Computed values

Crystal & Space group & Case & Method & Remark & Result \\
\hline
rhombohedral RbGdSe$_{2}$ (0001) & R-3m, #166 & terminated by a half layer of Rb over Se, from the bulk band edges & DFT-HSE06 & - & valence band maximum below the vacuum level 2.14 eV \\
rhombohedral Sb$_{2}$TeS$_{2}$ & R-3m, #166 & - & r2SCAN+rVV10 & - & slope of E$_{g}$ versus pressure -71.4 meV/GPa; calculated volumetric deformation potential of the energy gap 2.21 eV; calculated change in the smallest direct energy gap per unit volumetric strain 2.15 eV; bulk modulus −V(∂P/∂V) 30.9 GPa \\
monoclinic Sr$_{2}$MgTeO$_{6}$ & C2/m, #12 & Sb$_{Te}$ defect & r2SCAN with HSE06 band edges & further charges may be stable & full width at half maximum of the emission band at room temperature for electron capture at charge 0 0.69 eV \\
orthorhombic Ca$_{2}$CuSn$_{6}$ & Amm2, #38 & - & DFT-r2SCAN & - & reflectivity (450 nm) 61 %; reflectivity (550 nm) 64 %; reflectivity (633 nm) 67 %; reflectivity (650 nm) 67 % \\